compound  symmetry  theory  remark  unit cell volume (10 atoms) [Å³]
CH4  I-43m, no. 217  rVV10  doubtful: two programs disagree under rVV10  85.43